Calculated properties

1. trigonal Ga₂Au₂AgY (P3̄m1, no. 164): r²SCAN R(450 nm) 46 %, R(550 nm) 54 %, R(633 nm) 66 %, R(650 nm) 66 %
2. BaCu3 (R-3m), on the lattice of BaPt3: r²SCAN ab-plane electron-phonon resistivity at room temperature 18.84 μΩ cm, c-axis electron-phonon resistivity at room temperature 64.04 μΩ cm, electron-phonon coupling parameter 0.400, average distance an electron travels between collisions at room temperature 7.336 nm
3. CuBS2 (I-42d), Cu 2p3/2 core level: HSE binding energy relative to the valence band maximum 929.79 eV
4. triclinic C₂₈H₂₂CuN₈O₆ (P1̄, no. 2): r2SCAN+rVV10 formation energy per atom -0.19 eV atom⁻¹
5. tetragonal Pd₅MgP (P4/mmm, no. 123): r²SCAN volume per atom 15.1 Å^3/atom
6. rhombohedral Bi₃SnNa (R3m, no. 160): r2SCAN+rVV10 net magnetic moment μ 0.00 μ_B/atom
7. LaSiBO₅ stillwellite (P3₁, no. 144), holes in the valence band: r2SCAN with spin–orbit coupling largest ratio of power factor to scattering time at room temperature 19 ×10¹⁰ W/(m K² s), largest ratio of power factor to scattering time at 600 K 25 ×10¹⁰ W/(m K² s), largest ratio of power factor to scattering time at 900 K 26 ×10¹⁰ W/(m K² s)
8. tetragonal Ir₃MnSr₂Ge₄ (P4̄m2, no. 115): r²SCAN first-neighbor distance r(Ir–Ge) 2.49 Å, first-neighbor distance r(Mn–Ge) 2.55 Å, first-neighbor distance r(Sr–Ge) 3.28 Å
9. C30H24CoN4O14 (P-1): r2SCAN+rVV10 electron effective mass mn* (density of states) 1.8 m0, effective density of states at the conduction band edge at room temperature 6.3e+19 cm^-3, CB1–CB2 separation within the CBM spin channel 0.21 eV, energy offset to the CBM of the other spin channel 0.10 eV, valence-band density-of-states effective mass 12 m0, effective density of states at the valence band edge at room temperature 1e+21 cm^-3
10. CaSnF6 (Fm-3m): r²SCAN shear elastic modulus 25 GPa, Young's modulus (Y) 65 GPa
11. rhombohedral ordered Mg₂Sn₀.₅Ge₀.₅ (R3̄m, no. 166): r2SCAN shifted to the HSE06 gap refractive index in the long-wavelength limit 3.82, electronic dielectric constant 14.6, refractive index at a wavelength of 589 nm 5.17, Δn(λ → ∞) 0.023, birefringence at 589 nm 0.318, threshold energy for direct absorption of 1 per micrometer 1.27 eV
12. La3Ti2O7 (Fmmm): r2SCAN+U stiffness coefficient c11 280 GPa, stiffness coefficient c12 129 GPa, stiffness coefficient c13 95.8 GPa, stiffness coefficient c22 246 GPa, stiffness coefficient c23 109 GPa, stiffness coefficient c33 310 GPa
13. orthorhombic Cm₃SbO₇ (Cmcm, no. 63): r²SCAN volume per atom 14.3 Å^3/atom
14. tetragonal FeYSb₂ (P4/nmm, no. 129): r²SCAN magnitude of the Fe spin magnetic moment with spin-orbit coupling 3.08 μ_B, total spin moment M_spin with spin–orbit coupling (SOC) 3.04 μB per formula unit
15. ZrPd2Sb (P63/mmc), Ge substituting for Sb, 1 in 8: r²SCAN lattice parameter along the a axis 4.428 Å, lattice constant c 8.719 Å, average distance from the dopant site to its 6 nearest neighbors 2.562 Å, volumetric strain based on volume per atom -1.005 %
16. Pnma LaLuO₃(100)/P4mm BaTiO₃(110) heterojunction: r2SCAN+rVV10 with HSE06 band edges VBO (LaLuO₃ − BaTiO₃) -0.278 eV, CBO (LaLuO₃ − BaTiO₃) 2.99 eV
17. rhombohedral WTl₃O₃F₃ (R3, no. 146): r²SCAN formation energy per atom -2.08 eV atom⁻¹
18. tetragonal Ir₇PdSi₄ (I4̄2m, no. 121): PET-OMat-S (machine-learned potential) (remark: without LO-TO splitting) maximum zone-center phonon frequency (no LO-TO splitting) 371 1/cm
19. orthorhombic Sn₂NiMg₈ (Immm, no. 71): r²SCAN stiffness coefficient c44 22.6 GPa, stiffness coefficient c55 21.3 GPa, stiffness coefficient c66 32.5 GPa
20. tetragonal In₄ScY₅ (P4/mmm, no. 123): r²SCAN average Bader charge of Y 1.26 e, average Bader charge of Sc -0.30 e, average Bader charge of In -1.50 e
21. trigonal ordered Cd₀.₅Zn₀.₅Se (P3m1, no. 156), carriers: electrons: a model fitted to full electron-phonon transport (PBEsol, on bands fitted to HSE06's) optimal orientation-averaged n-type S²σ from a model fitted to full e-ph matrix elements 5.9 μW/(cm K²)
22. Mn(OH)Cl (Pnma): r2SCAN+U+rVV10 me* along b 0.39 m0, conduction-band effective mass along a 0.39 m0, effective electron mass in the c direction 0.40 m0
23. monoclinic NbBiBa₂O₆ (C2/m, no. 12), +1.6% strain along [001], no Poisson relaxation: GGA-PBEsol lowest optical phonon frequency at Γ (imaginary shown as negative) 48.48 1/cm, mean high-frequency relative permittivity 6.074, mean long-wavelength refractive index 2.465
24. monoclinic Y₈As₄Se₃ (C2/m, no. 12): r2SCAN+rVV10 Se 4p-band center vs. EF (occupied states) -4.96 eV